Computed values

Calculations on Pb3Ge5Se2Te6 (Cm) (-0.5% uniaxial strain along [100]) with r2SCAN meta-GGA yield a d_max from Ge to its first coordination shell of 3.461 Å.